Simulation summary

Ag2InGaTe4 (space group I-4, No. 82), temperature: 300 by Boltzmann equation in PET-MAD, on a structure that the potential relaxed and DFT didn't → average κ_L at 300 K (MLIP, BTE) 2.01 W/(m K), BTE-calculated κ_latt in the direction of easiest heat flow at 300 K (ML interatomic potential) 2.06 W/(m K), lattice thermal conductivity along the least conductive direction at 300 K (BTE, machine-learned potential) 1.89 W/(m K), κ_L,max/κ_L,min at 300 K (MLIP, BTE) 1.09, orientation-averaged phonon thermal conductivity at 300 K excluding phonon-isotope scattering (BTE with MLIP force constants) 2.01 W/(m K), MLIP-BTE average phonon linewidth normalized by frequency at 300 K 3.60 %
AgFeGe2O6 (space group C2/c, No. 15), temperature: 300 by Boltzmann equation in PET-OMat, on a structure that the potential relaxed and DFT didn't → average κ_L at 300 K (MLIP, BTE) 1.96 W/(m K), BTE-calculated κ_latt in the direction of easiest heat flow at 300 K (ML interatomic potential) 2.20 W/(m K), lattice thermal conductivity along the least conductive direction at 300 K (BTE, machine-learned potential) 1.65 W/(m K), κ_L,max/κ_L,min at 300 K (MLIP, BTE) 1.34, orientation-averaged phonon thermal conductivity at 300 K excluding phonon-isotope scattering (BTE with MLIP force constants) 1.96 W/(m K), MLIP-BTE average phonon linewidth normalized by frequency at 300 K 3.76 %